Formula  Space group  Functional  Calculated band-gap energy [eV]
C14H14Cl2Sn  C2/c, No. 15  HSE06  3.74